{"formula": "Li2PdAu", "sg": "Fm-3m", "xc": "DFT-r2SCAN", "cell volume V [Å³]": 217.3, "number of formula units Z": 4}
{"formula": "NaCl-type NaI", "xc": "vdW-DF2", "cell volume V (Z = 4) [Å³]": 283.7}
{"formula": "monoclinic Ag2 In2 Se1 Te3", "sg": "C2", "xc": "DFT-r2SCAN", "cell volume V (16 atoms) [Å³]": 520.1, "volume per atom [Å³]": 32.51}
{"formula": "zinc blende SiGe", "sg": "F4̄3m", "xc": "DFT-PBE", "cell volume V (8 atoms) [Å³]": 176.9}
{"formula": "ZrTe5", "sg": "Cmcm", "xc": "PBE+D3(BJ)", "cell volume V (Z = 4) [Å³]": 770.7, "volume per atom [Å³]": 32.11}
{"formula": "NiMnFe3VO8", "sg": "P-1", "xc": "r2SCAN+U", "cell volume V (14 atoms) [Å³]": 148.4}
{"formula": "monoclinic Cl6 Hg1 Pd1 Tl2", "sg": "C2/m", "xc": "r2SCAN+rVV10", "cell volume V [Å³]": 550.6, "number of atoms in the cell": 20}
{"formula": "tetragonal As3 Cs1 Cu2 Ti2", "sg": "P4̄m2", "xc": "DFT-r2SCAN", "cell volume V (8 atoms) [Å³]": 177.8}
{"formula": "tetragonal Ca1 Cd3 In4", "sg": "P4/mmm", "xc": "DFT-PBE", "cell volume V (Z = 1) [Å³]": 204.6, "volume per atom [Å³]": 25.57}
{"formula": "tetragonal Ga1 Ni1 Ru2", "sg": "P4/mmm", "xc": "PET-OMat-S (machine-learned potential)", "cell volume V [Å³]": 52.42, "number of atoms in the cell": 4, "volume per atom [Å³]": 13.10}
{"formula": "tetragonal Cd6 Nd1", "sg": "I4/mmm", "xc": "DFT-r2SCAN", "cell volume V (Z = 2) [Å³]": 319.3}
{"formula": "rhombohedral Na3 Pr1 S3", "sg": "R3̄c", "xc": "DFT-r2SCAN", "cell volume V (hexagonal axes) [Å³]": 971.9, "number of formula units Z": 6}